Ta2VRu (P4/mmm) | r2SCAN | Ta 5d projected DOS at the Fermi level (states/eV per Ta atom) 0.27 | V 3d projected DOS at the Fermi level (states/eV per V atom) 0.89 | Ru 4d projected DOS at the Fermi level (states/eV per Ru atom) 0.21
Ag5Au7 (C2/m, monoclinic) | r2SCAN | density of states at the Fermi energy including spin-orbit interaction 0.25 per eV per atom
Tb3PSe2 (Immm) | r2SCAN | minimum ħω_p over polarizations 3.69 eV | ratio of the second-largest to the largest principal plasma energy 0.91 | solar absorption efficiency of a flat surface 48 % | visible light transmittance of a film 200 nm thick 4 % | −ε′/ε″ (555 nm) 0.00 | R(555 nm) 10 %
scandium aluminate perovskite, (100) surface plane, outermost layer 2 O, subsurface Sc | r2SCAN | surface energy σ 1.84 J/m2
SrMn2(PO4)2 (R-3, rhombohedral) | r2SCAN+U shifted to the HSE06 gap | static index of refraction (electronic only) 1.74 | electronic part of the relative permittivity (εel) 3.02 | n(589 nm) 1.76 | static electronic birefringence 0.007 | birefringence (λ = 589 nm) 0.007 | Abbe's number 61
InGa7Se6S2 (P3m1, trigonal) | rVV10 | lowest q = 0 optical phonon frequency ν_opt (minus sign if imaginary) 12.87 cm-1
MgRh2Zn2 (C2/m, monoclinic) | r2SCAN | plasma frequency 4.68 eV | root-mean-square Fermi velocity 5.10 ×10⁵ m/s | bulk resistivity × electron mean free path 12.6 ×10⁻¹⁶ Ω m² | minimum plasma frequency 4.59 eV | plasma frequency along the direction where it is highest 4.81 eV | figure of merit ρλ along the optimal transport axis 11.0 ×10⁻¹⁶ Ω m²
Ta2Pt2Se5Te3 (P3m1) | rVV10 | density of states N(E) averaged over approximately EF ± 0.4 eV 0.472 states/eV per atom | arithmetic mean of the Voigt and Reuss shear moduli 22.27 GPa | aggregate Young's modulus Y (VRH) 56.47 GPa | elastic stiffness constant C11 113.1 GPa | elastic stiffness constant C12 33.58 GPa | elastic stiffness constant C13 24.51 GPa